crystal; space group; system; functional; c-axis length [Å]; mass density [g/cm^3]; average nearest-neighbor distance [Å]; smallest first-neighbour distance of oxygen [Å]; d_max from O to its first coordination shell [Å]; out-of-plane strain normal to (11-20) [%]
Zn2SnSiO6; R3, rhombohedral; +2.4% biaxial strain in the (11-20) plane; r2SCAN; 13.57; 6.153; 1.870; 1.777; 2.059; -1.826